Simulation summary

Q: What does r2SCAN+rVV10 give for Ga2AmCl8 in P2/c, monoclinic?
A: The Ga 4s PDOS per atom integrated over occupied states is 0.6, the gallium 4s band centre (filled states only, valence band top at zero) is -8.89 eV, the Ga 4p PDOS per atom integrated over occupied states is 1.2, the Am 6d PDOS per atom integrated over occupied states is 1.0, the Am 5f PDOS per atom integrated over occupied states is 7.0 and the americium 5f band centre (filled states only, valence band top at zero) is -0.10 eV.

Q: What does r2SCAN+rVV10 give for KSbPo2 in C2/c, monoclinic?
A: The effective mass mn* for electrons 10° away from the a axis is 0.18 m₀, the electron effective mass along b is 0.35 m₀ and the electron effective mass along a direction 10° from the reciprocal axis c* is 1.9 m₀.

Q: What does MS1 give for MnPb2 in I4/mcm, tetragonal (+1.5% shear strain between [110] and [001])?
A: The density of states within about 0.2 eV of the Fermi energy is 0.545 states/eV per atom and the max. atomic spin moment ms is 4.025 μB.

Q: What does DFT-PBEsol give for Mg2CuGaTe4 in I-42m?
A: The formation enthalpy is -0.49 eV atom⁻¹.

Q: What does DFT-r2SCAN give for SrCa2Au2 in P4/mbm, tetragonal?
A: The ε1 at 633 nm is -11 and the imaginary part of the relative permittivity at 633 nm is 8.8.

Task: estimate the DFT-r2SCAN result for TiRu3P2 in Pmc21, orthorhombic.
Answer: bulk modulus K 244 GPa

Q: What does DFT-r2SCAN give for CaLaMg4Ir2 in Amm2, orthorhombic?
A: The interband contribution to ε2 at 0.5 eV is 61, the interband contribution to ε2 at 0.75 eV is 52, the interband contribution to ε2 at 1 eV is 28, the interband contribution to ε2 at 1.25 eV is 22, the interband contribution to ε2 at 1.5 eV is 20 and the interband contribution to ε2 at 2 eV is 14.

Task: estimate the DFT-r2SCAN result for NH4WO3 in P-4m2, tetragonal.
Answer: optical transmission window width above the lowest-energy plasmon 1.54 eV, hyperbolic bandwidth 0.00 eV, metric chroma (C*) 110, color coordinate L* 80, color coordinate a* 17 and b* value 108

Task: estimate the r2SCAN+U result for SrMgV(PO4)2 in P-1.
Answer: shear modulus μ 41.9 GPa, Young's modulus 107 GPa, Poisson's ratio ν 0.28, mass density 3.74 g cm⁻³, B 73.9 GPa and universal anisotropy index (5G_V/GR + KV/KR − 6) 1.5

Task: estimate the DFT-r2SCAN result for RbZn4P3 in P4/mmm, tetragonal.
Answer: root mean square atomic displacement (Rb, ∥ c, 298 K) 0.154 Å, root-mean-square displacement of rubidium perpendicular to the c axis at 298 K 0.151 Å, root mean square atomic displacement (Zn, ∥ c, 298 K) 0.137 Å, root-mean-square displacement of zinc perpendicular to the c axis at 298 K 0.111 Å, root mean square atomic displacement (P, ∥ c, 298 K) 0.106 Å and root-mean-square displacement of phosphorus perpendicular to the c axis at 298 K 0.099 Å

Task: estimate the DFT-r2SCAN result for PaMn2Si2C in P4/mmm, tetragonal.
Answer: ε1 at 633 nm 1.5 and imaginary part of the relative permittivity at 633 nm 17

Q: What does r2SCAN+U give for Sr2Co(BO3)2 in C2/m, monoclinic (at 300 K)?
A: The CV per unit volume is 2.50 MJ/(m³ K).

Task: estimate the r2SCAN+rVV10 result for hexagonal Zr(0001)/zircon-type NbBO4(100).
Answer: shortest film–substrate distance 2.22 Å and interface dipole Δ -0.529 eV

Task: estimate the r2SCAN+rVV10 result for C20H12CuN2O4 in C2/c.
Answer: C 2p PDOS per atom integrated over occupied states 2.6, carbon 2p band centre (filled states only, valence band top at zero) -5.39 eV, O 2p PDOS per atom integrated over occupied states 4.7 and oxygen 2p band centre (filled states only, valence band top at zero) -3.38 eV

Q: What does DFT-PBEsol give for Mg2N2S in C2/m?
A: The formation enthalpy is -0.67 eV atom⁻¹.

Task: estimate the DFT-r2SCAN result for Sc5Al in P4/mmm.
Answer: shortest Sc–Al distance 2.96 Å and NN Sc–Sc separation 3.23 Å